compound  space group  case  functional  N(E) within ~0.4 eV of E_F [states/eV per atom]
Mg2Cu3P  P63/mmc  C substituting for P, 1 in 6  HISS  0.139